First-principles data

At the r²SCAN level, monoclinic ordered IrSn0.75Si0.25 (Pm) shows an orbital-resolved DOS at E_F for Ir 5d (eV⁻¹ per Ir atom) of 0.40, an orbital-resolved DOS at E_F for Sn 5s (eV⁻¹ per Sn atom) of 0.056, an orbital-resolved DOS at E_F for Sn 5p (eV⁻¹ per Sn atom) of 0.23 and an orbital-resolved DOS at E_F for Si 3p (eV⁻¹ per Si atom) of 0.22.